r2SCAN meta-GGA gives CoPd4 (I4/mmm, No. 139) a magnetic moment per atom of 0.6 Bohr magnetons per atom. r2SCAN meta-GGA predicts that SrCaTiO4 (Pbcm) has a magnetic moment per atom of 0.0 Bohr magnetons per atom. r2SCAN meta-GGA predicts that TiNbCo (Cmcm, No. 63) has a magnetic moment per atom of 0.3 Bohr magnetons per atom. r2SCAN+U predicts that Bi2CoMnO6 (C2/c, No. 15) has a magnetic moment per atom of 0.6 Bohr magnetons per atom. r2SCAN+rVV10 predicts that Cs2LiCeAt6 (Fm-3m) has a magnetic moment per atom of 0.1 Bohr magnetons per atom. r2SCAN+U gives Cu3O2(SO4) (P2_1, No. 4) a magnetic moment per atom of 0.0 Bohr magnetons per atom. r2SCAN meta-GGA predicts that MnAmOTe2 (C2/m, No. 12) has a magnetic moment per atom of 2.0 Bohr magnetons per atom. rVV10 gives a CoPdNi2(110) slab (P4/mmm, No. 123) (9.1 Å thick) a magnetic moment per atom of 0.9 Bohr magnetons per atom. r2SCAN meta-GGA gives CsMn2TeF3 (I-4m2) a magnetic moment per atom of 0.0 Bohr magnetons per atom. LAK gives Fe4O5 (Cmcm) a magnetic moment per atom of 0.5 Bohr magnetons per atom. DFT-LDA predicts that UFeS3 (Cmcm, No. 63) (ε = +2.4% along [001], all other strain components zero) has a magnetic moment per atom of 0.4 Bohr magnetons per atom. r2SCAN+rVV10 gives Ca2LaN2 (R-3m, No. 166) a magnetic moment per atom of 0.0 Bohr magnetons per atom. r2SCAN meta-GGA gives Nb3CoAl3Ga2 (P-62m, No. 189) a magnetic moment per atom of 0.2 Bohr magnetons per atom. BEEF-vdW gives Cu2VGaO4 (P-6m2, No. 187) (fixed Cu2AlGaO4 cell) a magnetic moment per atom of 0.2 Bohr magnetons per atom. r2SCAN meta-GGA gives orthorhombic LiO2 a magnetic moment per atom of 0.0 Bohr magnetons per atom. r2SCAN+rVV10 predicts that GaIrSe3 (P-3m1, No. 164) has a magnetic moment per atom of 0.0 Bohr magnetons per atom.